LaPtIn (P-62m) / r2SCAN meta-GGA / unit cell volume 216.1 Å³ / number of atoms in the cell 9
rhombohedral iron trifluoride (R-3c) / r2SCAN meta-GGA (remark: not the ground state) / unit cell volume (hexagonal axes) 293.9 Å³ / number of atoms in the cell 24
Y4SiSe3 (Pm-3m) / r2SCAN meta-GGA / unit cell volume (8 atoms) 193.4 Å³ / volume per atom 24.18 Å³
ZnSiN2 (zinc silicon nitride) (P3m1) / DFT (PBEsol) / unit cell volume (Z = 1) 41.70 Å³
Rh5Ir (C2/m) / r2SCAN meta-GGA / unit cell volume (12 atoms) 165.5 Å³
LaNb4S8 (P6_3/mmc) / r2SCAN meta-GGA / unit cell volume 572.8 Å³ / number of atoms in the cell 26 / volume per atom 22.03 Å³
B2 CoGa (Pm-3m) / optB88-vdW / unit cell volume 24.19 Å³ / number of atoms in the cell 2 / volume per atom 12.09 Å³
InGa3As4 (Cm) / r2SCAN meta-GGA / unit cell volume 385.9 Å³ / number of formula units Z 2
Fe9NiSn2 (Cmmm) / DFT (PBEsol) / unit cell volume 298.8 Å³ / number of atoms in the cell 24 / volume per atom 12.45 Å³
Mo3Ti (Pm-3n) / PET-OMat-S (machine-learned potential) / unit cell volume (8 atoms) 128.2 Å³
RbSb (P212121) / r2SCAN+rVV10 / unit cell volume (16 atoms) 669.6 Å³
Ga2Se3S2 (Cm) / DFT (PBEsol) / unit cell volume (14 atoms) 316.1 Å³ / volume per atom 22.58 Å³